Computed values

We ran r2SCAN meta-GGA on In3SbS4 (space group No. 11) and found that its cell volume V is 419.2 Å³ and its number of formula units Z is 2. We ran SevenNet-l3i5 (machine-learned potential) on anatase TiO2 and found that its cell volume V is 140.8 Å³ and its number of atoms in the cell is 12. We ran DFT (PBEsol) on ordered Sr0.5Ca0.5Au2Al (space group No. 12) and found that its cell volume V is 697.1 Å³, its number of atoms in the cell is 32 and its volume per atom is 21.78 Å³. When LiCr4Ga8 (space group No. 139) is calculated with r2SCAN meta-GGA, the cell volume V is 417.3 Å³ and the number of atoms in the cell is 26.